First-principles data

compound; space group; system; functional; remark; result
PdSe; P42/mbc, #135; Ho atom occupying a Pd lattice site, 8g position, fractional coordinates 0.11, 0.61, 0.25, growth environment where the defect forms most readily; r²SCAN with HSE06 band edges; further charges may be stable; "formation energy at the VBM for charge state +1 0.19 eV; formation energy at the VBM for charge state 0 1.09 eV"
orthorhombic Sc₂HfP; Cmcm; -; DFT (r2SCAN); -; "real part ε_1 of the complex permittivity for 633 nm light 5.5; imaginary part of the relative permittivity at 633 nm 20"
LaV0.25Fe0.75O3; Pnma; random alloy; r²SCAN+U; -; "average V–O bond length 2.01 Å; average Fe–O bond length 2.02 Å"
BaAl2O(BO3)2; R32; (01-12) surface, ending in B over O, from the bulk band edges; DFT (r2SCAN); -; surface ionization potential (IP) 5.81 eV
tetragonal NiRhP; P4/nmm; -; DFT (r2SCAN); -; "Drude plasma energy ħΩ_p 3.20 eV; root mean square (RMS) electron velocity on the Fermi surface 6.29 ×10⁵ m/s; product of resistivity and mean free path 31.4 ×10⁻¹⁶ Ω m²; lowest Drude plasma frequency 3.06 eV; plasma frequency along the direction where it is highest 3.27 eV; electrical resistivity times electron mean free path (ρ·λ) for transport along the best axis 29.9 ×10⁻¹⁶ Ω m²"
ZrTi2Ni2Pd2As4; Pm; electrons; r²SCAN+SOC; The undoped crystal's own electrons and holes change the coefficient by 10 μV/K or more up to 10²¹ per cm³ at 300 K, up to 10²¹ at 600 K and up to 10²¹ at 900 K, and the second set's often at heavier doping and lower temperature too. Those values hang on the overlap, and on giving electrons and holes the same relaxation time. r2SCAN can close a real gap; "Seebeck coefficient α for a doping density of 1e+18/cm³ at 900 K -1 μV/K; Seebeck coefficient α for a doping density of 1e+19/cm³ at 900 K -1 μV/K; Seebeck coefficient α for a doping density of 1e+20/cm³ at 900 K -5 μV/K; Seebeck coefficient α for a doping density of 1e+21/cm³ at 900 K -35 μV/K"
Lu3Sb2S; P-3m1; -; DFT (r2SCAN); -; net magnetization 0.00 μB per atom
KCa2ReN4; Pmn21; -; DFT (r2SCAN); -; "3p orbital population per K atom (occupied states) 6.0; normalized first moment of the occupied K 3p projected density of states about the VBM -12.97 eV; 5d orbital population per Re atom (occupied states) 4.2; normalized first moment of the occupied Re 5d projected density of states about the VBM -3.75 eV; 2p orbital population per N atom (occupied states) 4.4; normalized first moment of the occupied N 2p projected density of states about the VBM -1.73 eV"